crystal	space group	functional	remark	result
Au3MnTi4	No. 123	WC	doubtful; another spin order may be lower	net magnetic moment 1.75 μB per formula unit
Ti4RuGe	Cmmm	DFT-r2SCAN	-	total magnetic moment 0.00 μB per formula unit